When a nitrogen-on-oxygen substitution in ScRhV₂O₈ in No. 12 is calculated with DFT-r2SCAN, the RT width of the acceptor PL band is 0.50 eV and the total Huang-Rhys (HR) factor of the defect centre is 4.6.

We ran DFT-r2SCAN on Li on Mg's site in AgMgVO4 in Pnma and found that its RT width of the acceptor PL band is 0.54 eV and its total Huang-Rhys (HR) factor of the defect centre is 11.3.